DFT results

With DD-r2SCANH with spin-orbit coupling, we obtain for CsNaPdTe2 in Cmc21, no. 36 a DD-r2SCANH minimum direct gap minus fundamental gap of 0.50 eV.

With r2SCAN, we obtain for AgCu2I4 in P-42m, no. 111 (under biaxial strain of +2.4% in the (001) plane, other dimensions fixed) a mean NN distance of 2.647 Å, a shortest Ag–X distance (X in the first shell) of 2.824 Å and a maximum first-shell bond length around silver of 2.824 Å.

With HSE06, we obtain for Sr4NiCoFe2O12 in Cm, no. 8 a calculated energy gap for one spin direction of 2.09 eV.

Calculations on SrMg4 in I4/m with r2SCAN yield a 400–700 nm absorption cross section per volume of a sphere in water in the small-particle limit of 16 μm²/μm³ and a 700–1350 nm absorption cross section per volume of a sphere in water in the small-particle limit of 2.4 μm²/μm³.

With r2SCAN+D3(BJ), we obtain for Te2I in C2/m, no. 12 a formation energy from the elements of -0.18 eV/atom.

With r2SCAN, we obtain for GdIn in Pmmm a volume scaling exponent of the magnetic moment of 0.06 and an inverse volume compressibility of 57.1 GPa.

Calculations on bilayer CoSe with r2SCAN+rVV10 yield an out-of-plane interlayer force constant per unit area of 77.7 GPa/nm, an interlayer sliding stiffness of 26.4 GPa/nm and a van der Waals gap (nucleus to nucleus) of 2.56 Å.

Calculations on NaSr2ReO6 in P21/c, no. 14 with r2SCAN yield an unsigned quadrupole coupling constant (QCC) of Sr of 29.7 MHz, a frequency of the uppermost Sr NQR line of 4.92 MHz, a V_zz(Re) of -2.78 ×10²¹ V/m², an asymmetry parameter η of the Re EFG tensor of 0.22, an unsigned quadrupole coupling constant (QCC) of Re of 130 MHz and a frequency of the uppermost Re NQR line of 38.8 MHz.